First-principles data

band alignment in G0W0 (on r²SCAN's bands) gives BeAl₂SiN₄ (010) (Pc) a surface IP (G0W0) of 7.61 eV and a depth of the G0W0 conduction band minimum below the vacuum level at the most stable surface of 0.32 eV.